Computed values

r2SCAN with HSE06 band edges run on ordered Ga0.75Al0.25N in P-43m, N_Al center finished: zero-phonon line for hole capture in charge state 0 = 2.30 eV, relaxation energy E_rel (hole capture, initial charge 0) = 1.31 eV, mean phonon energy of the q → q + 1 hole-capture transition with q = 0 = 36 meV, Huang–Rhys factor S (lower bound, hole capture, q = 0) = 36.6, classical hole capture barrier (q = 0) = 0.19 eV, PL band maximum ħω_max for radiative capture of a VBM hole in charge state 0 = 0.99 eV
HSE06 + spin-orbit coupling run on GaAl2Sb3 in Cc finished: σ/τ at zero doping and T = 900 K = 0.0030 ×10¹⁸ per Ω m s
r2SCAN+rVV10 run on LiNpBr6 in R-3 finished: computed lowest direct bandgap = 0.89 eV
r2SCAN run on NbFeIrAl in F-43m finished: computed energy gap = 0.00 eV
MS1 run on Cs2PdSe2 in Immm finished: harmonic mean of the directional hole effective masses = 1.411 mₑ
r2SCAN+D4 run on Cs2ThI6 in P-3m1 finished: ε_∞ (isotropic average) = 3.559, zero-frequency electronic refractive index (directional average) = 1.887, optical anisotropy Δn (n_e − n_o) = -0.030
r2SCAN run on La2Ir5Ga2 in R-3m finished: resistivity–mean free path product along the worst axis = 28.2 ×10⁻¹⁶ Ω m²
HSE06+D3(BJ) run on C2N2O6S2 in C2/c, at 6 GPa finished: volume per atom = 10.5 Å3/atom
r2SCAN run on CaBi2RhO6 in P2_1/c finished: rigidity modulus = 50.3 GPa, modulus of elasticity = 124 GPa, Poisson's ratio (μ) = 0.23, crystallographic density D_x = 7.96 g/cm^3, bulk modulus under hydrostatic loading = 74.4 GPa, universal anisotropy index (5G_V/G_R + K_V/K_R − 6) = 0.22
r2SCAN run on Sc4Pt2Sn in P6_3/mmc finished: bare Drude plasma energy = 2.22 eV, minimum Drude plasma frequency over polarization directions = 2.03 eV, position of the lowest plasmon resonance = 13.32 eV, solar energy absorption of an opaque layer = 45 %, luminous transmittance of a 10 nm thick film = 37 %, width of the hyperbolic frequency range = 0.00 eV
r2SCAN shifted to the HSE06 gap run on KPuTiO6 in P-31c finished: long-wavelength refractive index = 2.13, clamped-ion dielectric permittivity ε(∞) = 4.52, refractive index n (λ = 589 nm) = 2.24, Δn (long-wavelength limit) = 0.320, optical birefringence at 589 nm = 0.394, Abbe number = 11
r2SCAN run on TiGe in Pnma, on the lattice of ZrGe finished: lowest zone-centre optic mode frequency (negative when imaginary) = 71.23 1/cm
r2SCAN+U run on Ra2VSi2O8 in P4bm finished: distance to the convex hull = 0.0 meV atom⁻¹, crystallographic density D_x = 5.78 g/cm^3, ΔH_f (incl. SOC) = -3.123 eV atom⁻¹
r2SCAN + spin-orbit coupling run on Cu3VSeS3 in R3m (remark: The undoped crystal's own electrons and holes change the coefficient by 10 μV/K or more up to 10¹⁸ per cm³ at 900 K, and the second set's often at heavier doping and lower temperature too. Those values hang on the gap, and on giving electrons and holes the same relaxation time. r2SCAN usually makes a gap too narrow. HSE06 gives these bands a gap of 1.88 eV) finished: intrinsic a-axis conductivity per unit relaxation time (σ_a/τ) at T = 600 K = 0.00032 ×10¹⁸ per Ω m s, intrinsic a-axis conductivity per unit relaxation time (σ_a/τ) at T = 900 K = 0.022 ×10¹⁸ per Ω m s, intrinsic electrical conductivity in the c direction divided by the relaxation time at 600 K = 0.00031 ×10¹⁸ per Ω m s, intrinsic electrical conductivity in the c direction divided by the relaxation time at 900 K = 0.021 ×10¹⁸ per Ω m s
r2SCAN run on Ba2Mg3GaGe4 in P-4m2 finished: C11 = 78.5 GPa, C12 = 39.4 GPa, C13 = 28.0 GPa, C33 = 93.3 GPa, C44 = 29.2 GPa
r2SCAN run on Ca8Mg2Sn in Immm finished: mean Bader atomic volume of calcium = 21.3 Å^3, mean Bader atomic volume of magnesium = 76.4 Å^3, mean Bader atomic volume of tin = 70.5 Å^3